DFT results

1. tetragonal HfRh2Al5 (space group I4/mmm, #139): PET-MAD-S 1.6 (machine-learned potential) conventional cell volume (16 atoms) 244.6 Å³
2. cubic Pb3ZnS4 (space group P-43m, #215): r²SCAN unit cell volume (8 atoms) 247.9 Å³, volume per atom 30.99 Å³
3. orthorhombic Pb2HgF6 (space group Immm, #71): PET-MAD-S 1.6 (machine-learned potential) unit cell volume 291.5 Å³, number of formula units Z 2
4. Zr2NiCu (space group P21/m): PBEsol conventional cell volume 132.7 Å³, number of atoms in the cell 8, volume per atom 16.58 Å³
5. trigonal SrGaSnH (space group P3m1, #156): LAK volume of the unit cell (Z = 1) 93.87 Å³
6. monoclinic GaGeO2N (space group C2/m, #12): r²SCAN cell volume V (Z = 4) 212.4 Å³
7. KMn2Sb2 (space group I4/mmm): r²SCAN cell volume 269.8 Å³, number of formula units Z 2
8. tetragonal BaSrSn (space group P4/nmm, #129): PBEsol cell volume 243.7 Å³, number of formula units Z 2, volume per atom 40.61 Å³